First-principles data

Within PBEsol, hexagonal LiSrP (lithium strontium phosphide) (space group P-6m2) is found to have a cell volume of 65.40 Å³ and a number of formula units Z of 1.
Within r2SCAN, zircon-type ScPO4 (space group I41/amd) is found to have a cell volume (24 atoms) of 251.5 Å³ and a volume per atom of 10.48 Å³.
Within r2SCAN, triclinic La4FeSi (lanthanum iron silicide) (space group P-1) is found to have a cell volume of 354.1 Å³, a number of formula units Z of 2 and a volume per atom of 29.51 Å³.
Within LDA, half-Heusler AlGeLi is found to have a cell volume of 206.7 Å³ and a number of formula units Z of 4.
tetragonal CuAgIn2S4 (copper silver indium sulfide) (space group I-4) was studied in LDA, where its cell volume equals 344.2 Å³, its number of formula units Z equals 2 and its volume per atom equals 21.51 Å³.
Within HSE06, trigonal BaRu2O6 (barium ruthenium oxide) (space group P-31m) is found to have a cell volume of 131.7 Å³, a number of formula units Z of 1 and a volume per atom of 14.64 Å³.
Within PET-OMat-S (machine-learned potential), RuB2 (space group Pmmn) is found to have a cell volume (6 atoms) of 54.02 Å³.
Th2Zn17-type Fe17Y2 was studied in r2SCAN, where its cell volume (hexagonal axes, Z = 3) equals 783.8 Å³.
tetragonal Ba2OSe (space group P4/nmm) was studied in PBEsol, where its cell volume equals 231.7 Å³, its number of atoms in the cell equals 8 and its volume per atom equals 28.96 Å³.
Within PBEsol, Zr2Fe4SnC (space group P4/mmm) is found to have a cell volume (Z = 1) of 103.0 Å³ and a volume per atom of 12.88 Å³.
Within r2SCAN+rVV10, monoclinic BiSnCl5 (bismuth tin chloride) (space group P21/c) is found to have a cell volume of 805.8 Å³, a number of atoms in the cell of 28 and a volume per atom of 28.78 Å³.
Within MACE-MPA-0 (machine-learned potential), HfTi2ZrO8 (space group I-4) is found to have a cell volume of 265.1 Å³ and a number of atoms in the cell of 24.
c-elemental silicon was studied in SCAN, where its cell volume equals 159.7 Å³ and its number of atoms in the cell equals 8.
CsLaTa2O7 (space group P4/mmm) was studied in HSE06, where its cell volume equals 173.9 Å³ and its number of formula units Z equals 1.
Within r2SCAN+D3(BJ), trigonal S7SeTa2W2 (space group P3m1) is found to have a cell volume of 228.3 Å³, a number of formula units Z of 1 and a volume per atom of 19.02 Å³.
orthorhombic KTcCuH9 (potassium technetium copper hydride) (space group Amm2) was studied in r2SCAN, where its cell volume (24 atoms) equals 258.2 Å³ and its volume per atom equals 10.76 Å³.
Within PET-OMAD-S+D3(BJ) (machine-learned potential), Cu2Al2S3Se (space group C2) is found to have a cell volume of 291.8 Å³ and a number of atoms in the cell of 16.
Within r2SCAN, hexagonal Ti3V2As3 (titanium vanadium arsenide) (space group P63/mcm) is found to have a cell volume (16 atoms) of 239.0 Å³ and a volume per atom of 14.94 Å³.
Cs2SrPb(CO3)TeF2 (space group P-6m2) was studied in r2SCAN, where its cell volume (Z = 1) equals 253.8 Å³ and its volume per atom equals 23.07 Å³.
Within PBE, GaAlSb2 (space group P-4m2) is found to have a cell volume (4 atoms) of 120.6 Å³.
monoclinic KZnAlS3 (potassium zinc aluminum sulfide) (space group Cc) was studied in r2SCAN, where its cell volume equals 571.7 Å³, its number of atoms in the cell equals 24 and its volume per atom equals 23.82 Å³.
rhombohedral LaYGa2O6 (lanthanum yttrium gallium oxide) (space group R32) was studied in PBEsol, where its cell volume (hexagonal axes) equals 340.2 Å³ and its number of atoms in the cell equals 30.
orthorhombic Rb-Ba-Bi compound RbBaBi (space group Pnma) was studied in HSE06, where its cell volume equals 550.2 Å³, its number of atoms in the cell equals 12 and its volume per atom equals 45.85 Å³.
Within PBE, GaAlN2 (space group P3m1) is found to have a cell volume (4 atoms) of 44.80 Å³.